Computed values

According to r2SCAN, Na₂HgF₆ (space group Pnnm, #58) has a conduction-band density-of-states effective mass of 27 m_e, a conduction-band effective DOS at 300 K of 3.6e+21 per cm³, a CB1–CB2 separation within the CBM spin channel of 0.00 eV, an absolute energy difference between the majority- and minority-spin conduction band edges of 4.21 eV, a hole eff. mass of 41 m_e and a mdh* of 22 m_e.